Formula	Space group	Functional	DOS at E$_F$ [per eV per atom]
Bi3MnSe6	R3	r2SCAN+rVV10	0.32
VWCo$_6$	P$\bar{6}$m2	r2SCAN	0.28
BaSr2Al2Sb4	C2/m	r2SCAN+rVV10	0.051
HfZrInC	P$\bar{3}$m1	r2SCAN	0.24